r2SCAN+rVV10 predicts that Al2SnSe4 (space group I4/m) has an energy spacing of the two uppermost valence bands of 0.44 eV.